First-principles data

| crystal | symmetry | functional | result |
|---|---|---|---|
| Tl2SnSb2Te6 | No. 162 | r2SCAN+rVV10 | volume of the conventional unit cell (Z = 1) 382.8 Å³ |
| scandium indium aluminum nitride Sc2InAl2N5 | No. 160 | SOGGA | unit cell volume (hexagonal axes, 30 atoms) 308.3 Å³; volume per atom 10.28 Å³ |
| BeZnS2 | Pna21 | PET-OMAD-S (machine-learned potential) | unit cell volume (Z = 4) 264.0 Å³ |
| InGaAl4SbAs5 | No. 8 | PBEsol | conventional cell volume (Z = 2) 593.9 Å³; volume per atom 24.75 Å³ |
| triclinic CuWO4 | - | revPBE+D3 | volume of the conventional unit cell (Z = 2) 135.7 Å³ |
| Zn-Sr compound Zn2Sr | No. 227 | PET-OMat-S (machine-learned potential) | conventional cell volume (24 atoms) 555.9 Å³ |
| Pb7Ge5O16 | Pm | PBEsol | conventional cell volume 471.0 Å³; number of atoms in the cell 28 |
| NbZnAl2 | I-4m2 | r2SCAN | conventional cell volume (8 atoms) 124.8 Å³ |